Calculations on Ni8Si2P (Immm) with DFT (r2SCAN) yield a reflectivity for light of wavelength 450 nm of 46 %, a reflectivity for light of wavelength 550 nm of 56 %, a reflectivity for light of wavelength 633 nm of 60 % and a reflectivity for light of wavelength 650 nm of 61 %.